Computed values

DFT-HSE06 gives Al3P3N8 (P4332) an E (HSE06) of 621 GPa, a modulus of elasticity in shear of 265.8 GPa and a bulk modulus B of 312 GPa.